First-principles data

| crystal | symmetry | functional | result |
|---|---|---|---|
| W<sub>2</sub>ZnSi<sub>3</sub> | P4mm, tetragonal | DFT-r2SCAN | unit cell volume (6 atoms) 83.00 Å³ |
| Ca<sub>3</sub>Mg<sub>2</sub>Cu<sub>2</sub>As<sub>4</sub> | P-3m1, trigonal | PET-OMat-S (machine-learned potential) | unit cell volume (11 atoms) 238.5 Å³; volume per atom 21.68 Å³ |
| hcp gold | P6<sub>3</sub>/mmc, hexagonal | DFT-PBEsol | unit cell volume 33.99 Å³; number of atoms in the cell 2 |
| Ti<sub>3</sub>CSb | Cmcm, orthorhombic | DFT-r2SCAN | unit cell volume 305.6 Å³; number of atoms in the cell 20; volume per atom 15.28 Å³ |
| TaMoN<sub>2</sub> | Pmn2<sub>1</sub>, orthorhombic | PET-MAD-S 1.6 (machine-learned potential) | unit cell volume (Z = 2) 99.19 Å³ |
| CsTbS<sub>2</sub> | P6<sub>3</sub>/mmc, hexagonal | HISS | unit cell volume (8 atoms) 233.6 Å³ |
| PbGe2SnTe5 | P3m1 | rev-vdW-DF2 | unit cell volume (Z = 1) 272.5 Å³; volume per atom 30.27 Å³ |
| WReSe<sub>4</sub> | P-6m2, hexagonal | PBE+D3(BJ) | unit cell volume 117.9 Å³; number of atoms in the cell 6 |
| WSi<sub>2</sub>C<sub>3</sub> | P3m1, trigonal | PET-OMat-S (machine-learned potential) | unit cell volume 67.81 Å³; number of atoms in the cell 6 |
| La<sub>6</sub>WO<sub>12</sub> | R-3, rhombohedral | r2SCAN+rVV10 | unit cell volume (hexagonal axes) 904.6 Å³; number of formula units Z 3; volume per atom 15.87 Å³ |
| D03 TbMg<sub>3</sub> | - | DFT-PBE | unit cell volume (Z = 4) 393.6 Å³; volume per atom 24.60 Å³ |
| V4CrAl | C2/m | DFT-r2SCAN | unit cell volume 163.6 Å³; number of formula units Z 2 |